Simulation summary

DFT (PBE) run on matlockite (PbFCl) [P4/nmm] finished: unit cell volume (Z = 2) = 126.4 Å³, volume per atom = 21.07 Å³
rVV10 run on In2Cu3 [R-3m] (remark: doubtful: it relaxed to a cell whose proportions differ from the given one's by over 8%) finished: unit-cell volume (hexagonal axes, Z = 3) = 274.1 Å³
PET-MAD-S 1.6 (machine-learned potential) run on TaNb6Au [Amm2] finished: unit cell volume (16 atoms) = 288.2 Å³, volume per atom = 18.01 Å³
DFT (PBEsol) run on Nb2S5 [Pbam] finished: cell volume = 362.6 Å³, number of atoms in the cell = 14
PET-OMAD-S (machine-learned potential) run on W2Mo3 [C2/m] finished: conventional cell volume (10 atoms) = 154.9 Å³
r2SCAN meta-GGA run on double perovskite barium yttrium tantalate [Fm-3m] finished: unit-cell volume (Z = 4) = 605.2 Å³, volume per atom = 15.13 Å³
MACE-MPA-0 (machine-learned potential) run on CoNi [C2/m] finished: volume of the conventional unit cell = 87.33 Å³, number of formula units Z = 4, volume per atom = 10.92 Å³
BEEF-vdW run on double perovskite barium nickel tungstate finished: cell volume V (Z = 4) = 545.6 Å³, volume per atom = 13.64 Å³